Calculations on Zn2TeI2 (R-3m) with HSE06+D3 yield a net magnetic moment per formula unit of 0.00 μB. With HSE06+D3, we obtain for TlIn7P8S32 (P2) a net moment of 0.00 μB per formula unit. Calculations on Co2FeF8 (Fmm2) with r2SCAN+U yield a net moment of 0.00 μB per formula unit. Calculations on PdSbAs (P213) with DFT-r2SCAN yield a total spin moment per formula unit of 0.00 μB. With DFT-r2SCAN, we obtain for Pd4MnPt5Ni4 (Amm2) (remark: another spin order may be lower) a net moment of 9.68 μB per formula unit. Calculations on Ag2CO3 (silver(I) carbonate) (Cmcm) with optB86b-vdW yield a net magnetic moment per formula unit of 0.00 μB. With rev-vdW-DF2, we obtain for BiScTe3 (R3m) a total spin moment of 0.00 μB/formula unit. Calculations on V3Sb(PO4)6 (P1) with DFT-r2SCAN yield a total magnetic moment of 2.00 μB/formula unit. With PBE+U, we obtain for LiSr5V4O15 (R-3m) (remark: another spin order may be lower) a total magnetic moment per formula unit of 1.0 μB. Calculations on RbAlSiTe4 (C2/c) with r2SCAN+rVV10 yield a magnetic moment of 0.00 μB per formula unit. With DFT-r2SCAN, we obtain for Sr3Al2O6 (C2/c) a net moment per formula unit of 0.00 μB. Calculations on Ba3SrRh2O8 (P-3m1) with DFT-PBEsol (remark: another spin order may be lower) yield a total magnetic moment per formula unit of 1.46 μB. With DFT-r2SCAN, we obtain for FeAl2 (P4/mmm) a net moment of 0.00 μB per formula unit. With DFT-HSE06, we obtain for Mg2In3Sb4Cl (I-4m2) a magnetic moment of 0.00 μB per formula unit. With r2SCAN+rVV10, we obtain for AgBi2SbO6 (P21) a total magnetic moment of 0.00 μB per formula unit. With HISS, we obtain for full-Heusler FeCo2In a magnetic moment per formula unit of 6.93 μB.